First-principles data

## YIr3B [Pm-3m]
DFT-r2SCAN results
unit-cell volume (Z = 1): 74.05 Å³

## SrCuBr3 [Pna21]
r²SCAN+rVV10 results
unit cell volume: 551.8 Å³
number of formula units Z: 4